formula & symmetry & case & theory & remark & result \\
\hline
PoSe2 & P-3m1 & temperature: 300, bands: hse06, carriers: electrons, doping: 19 & r2SCAN's bands fitted to HSE06's (with spin-orbit coupling) & - & electronic band gap used (HSE06 hybrid functional, spin-orbit effects included) 0.16 eV \\
Be2Mo2Ta & P4/mbm & - & r2SCAN & - & theoretical density 10.07 g/cm3; E_hull (compound itself excluded from the hull) 6 meV per atom; E_coh 5.64 eV per atom; density of states at the Fermi level 0.32 per eV per atom \\
C3TiZr5 & R3 & cell parameters taken from TiTa5C3 & LDA & - & D(E) averaged from about 0.2 eV below to about 0.2 eV above EF 0.738 states/eV per atom \\
LaIr3Ga2 & P6/mmm & - & r2SCAN & - & stiffness coefficient c11 299 GPa; stiffness coefficient c12 93.9 GPa; stiffness coefficient c13 138 GPa; stiffness coefficient c33 319 GPa; stiffness coefficient c44 86.6 GPa \\
BaGd2Se4 & Pnma & at 600 K & r2SCAN+rVV10 & - & phononic part of the thermal conductivity for heat flow along the crystallographic a axis 0.77 W/(m K); b-direction phonon thermal conductivity kph 1.7 W/(m K); phonon thermal conductivity parallel to c 0.94 W/(m K) \\
D019 Fe3Ga & - & - & r2SCAN & - & n(Fe 3d) per atom summed over filled states 6.8; Fe 3d-band center vs. EF (occupied states) -2.58 eV; n(Ga 4s) per atom summed over filled states 1.3; Ga 4s-band center vs. EF (occupied states) -7.49 eV; n(Ga 4p) per atom summed over filled states 2.8; Ga 4p-band center vs. EF (occupied states) -3.77 eV \\
KLiSO4 & P31c & electrons & HSE06 + spin-orbit coupling & - & max. power factor/τ (T = 300 K) 3.2 ×10¹⁰ W/(m K² s); max. power factor/τ (T = 600 K) 9.1 ×10¹⁰ W/(m K² s); max. power factor/τ (T = 900 K) 16 ×10¹⁰ W/(m K² s) \\
C6H11BrO2 & P21/c & - & r2SCAN+rVV10 & - & Vzz(Br) 67.5 ×10²¹ V/m²; EFG asymmetry (Br) 0.01; unsigned quadrupole coupling constant (QCC) of Br 504 MHz; highest zero-field quadrupole resonance frequency of the Br nuclei 252 MHz \\
H8La2Yb & Immm & - & r2SCAN & - & ρλ product along the least favorable axis 98.6 ×10⁻¹⁶ Ω m²; transport spin polarisation 2 % \\
In4Sc5 & P63/mcm & - & r2SCAN & - & Sc 3d contribution to N(EF) in states per eV per Sc atom 0.94; In 5s contribution to N(EF) in states per eV per In atom 0.019; In 5p contribution to N(EF) in states per eV per In atom 0.24 \\
As2In3Sb & P63mc & - & PET-OMat-S (machine-learned potential) & metallic, and in good metals electrons carry most of the heat; the lattice part leaves out scattering by electrons, so may be too high & isotropic average of the lattice thermal conductivity tensor at 300 K 7.289 W/(m K); lattice thermal conductivity κ⊥ (normal to c) at 300 K 7.876 W/(m K); lattice thermal conductivity in the c direction at 300 K 6.117 W/(m K); direction-averaged lattice contribution to the thermal conductivity at 300 K with every element isotopically pure 7.309 W/(m K) \\
Ba4NaO12Sb3 & Im-3m & Mn substitutional on Sb (Mn_Sb) & r2SCAN with HSE06 band edges & - & zero-phonon line for electron capture in charge state 0 1.92 eV; lattice reorganization energy λ (e⁻ capture, initial q = 0) 1.18 eV; mean phonon energy of the q → q − 1 electron-capture transition with q = 0 64 meV; lower-bound Huang-Rhys factor for capture of an electron by the defect with charge 0 18.4; classical barrier for nonradiative electron capture in the 0 charge state 0.12 eV; peak emission energy Eem for electron capture at charge 0 (if radiative) 0.74 eV \\
Ag2MgS4Si & I-42m & - & r2SCAN & - & E_f -0.76 eV per atom \\
PtCuAl2 & P-6m2 & - & vdW-DF2 & doubtful: it includes the strain energy of another functional's geometry & E_f -0.36 eV per atom \\
C12H6MnN2O4 & C2/c & - & r2SCAN+rVV10 & - & hole eff. mass (5° from [10−1]) 16 m_0; hole effective mass along the b axis 19 m_0 \\
CeK3Nb2O8 & P-3m1 & - & r2SCAN+U & - & electron effective mass m* 1.60 m_0 \\